Calculated properties

| compound | theory | unit-cell volume (Z = 2) [Å³] | volume per atom [Å³] |
|---|---|---|---|
| wurtz-stannite Cu2CdSiS4 | r²SCAN | 306.2 | 19.14 |